formula & space group & system & functional & result \\
\hline
LaAg4Au & F-43m & - & r²SCAN & reflection dip wavelength λ_dip 560 nm; reflectance at the dip minimum 46 % \\
Ca3Ir4Si4 & I-43m & - & PBEsol + SOC & Eliashberg coupling constant λ 0.58; percentage of the electron-phonon coupling constant λ from the three lowest branches 17 %; superconducting transition temperature 2.5 K; superconducting Tc from anisotropic theory 2.5 K; Tc (McMillan) 3.0 K; superconducting transition temperature from the Allen–Dynes formula 3.0 K \\
Zn2TeO5 & C2/c & - & r²SCAN & electron density-of-states effective mass 0.28 m₀; conduction band effective density of states Nc at 300 K 3.7e+18 per cm³; energy offset of the second conduction band from the first 2.62 eV; effective mass of holes 3.4 m₀; hole density-of-states effective mass 8.2 m₀; effective density of states in the valence band at 300 K 5.9e+20 per cm³ \\
Ag3Ga3SiSe8 & P-4 & n-type carriers & HSE06 + SOC & max. power factor/τ (T = 300 K) 1.6 ×10¹⁰ W/(m K² s); max. power factor/τ (T = 600 K) 4.4 ×10¹⁰ W/(m K² s); max. power factor/τ (T = 900 K) 7.7 ×10¹⁰ W/(m K² s) \\
K2BaHgF6 & P2_1/c & - & r²SCAN & formation energy from the elements -2.9 eV per atom \\
Cd4BeTe5 & I-4 & (132) slab & r2SCAN+rVV10 & surface energy per unit area 0.4 J m-2 \\
LaP5 (lanthanum pentaphosphide) & P2_1/m & - & r2SCAN shifted to the HSE06 gap & real part of the refractive index at 589 nm with the electric field 28° off the a axis 3.76; index of refraction at 589 nm for light polarized 42° from the c-axis 3.83; nb(589 nm) 3.83 \\
Rh7Bi4S4 & C2/m & - & r²SCAN & volume 19 Å³ per atom \\
rhombohedral RbHoO2(0001)/cubic CdS(110) stack & - & - & r2SCAN+rVV10 & work per unit area to separate the interface into two free surfaces 0.270 J m-2; shortest interfacial contact distance 3.47 Å; interface dipole potential step ΔV -2.76 eV \\
CrGe (chromium monogermanide) & P2_13 & (110) slab & r²SCAN & surface energy per unit area 1.0 J m-2 \\
NbSiSb & P4/nmm & - & r²SCAN & minimum optical phonon frequency ω_min at the Γ point (imaginary modes negative) 109.2 cm⁻¹ \\
InAl5P4Sb2 & P3m1 & Ga_{Al} (site 1 of 5), 1 out of 15 & MS1 & density of states within about 0.4 eV of the Fermi energy 0.094 states/eV per atom \\
cristobalite-like boron phosphate & - & - & r²SCAN & B phonon band center 842 cm⁻¹; P phonon band center 671 cm⁻¹; O phonon band center 597 cm⁻¹ \\
NH4I & P4/nmm & - & r2SCAN+rVV10 & energy spacing of the two uppermost valence bands 0.00 eV \\
TbAgTe2 & P-42_1m & - & r2SCAN+rVV10 & G-modulus 23.3 GPa; Young's modulus 60.1 GPa; Poisson's ratio (μ) 0.29; volumetric mass density 7.39 g cm⁻³; bulk modulus (K) 47.3 GPa; AU 0.78 \\
WMo3Se8 & P-6m2 & - & r2SCAN+rVV10 & conduction-band effective mass parallel to the ab plane 0.64 m₀; c-axis electron effective mass 0.91 m₀ \\